Simulation summary

- Ag2Cu2TiTe4 in I-42m, +0.75% biaxial strain in the (001) plane: PET-MAD-S 1.6 (machine-learned potential) lowest optical phonon at the zone centre (negative if imaginary) 44.48 cm⁻¹
- MgCd4Te5 in I-4m2, -3% biaxial strain in the (001) plane, other dimensions held: DFT-PBEsol lowest optical phonon at the zone centre (negative if imaginary) 24.62 cm⁻¹
- Hf2V3Ni in R-3m: DFT-r2SCAN lowest optical phonon at the zone centre (negative if imaginary) 122.9 cm⁻¹
- Sr2ZrNbO6 in Pm, same cell size and shape as Sr2ZrTiO6: SevenNet-0 (machine-learned potential) lowest optical phonon at the zone centre (negative if imaginary) 64.01 cm⁻¹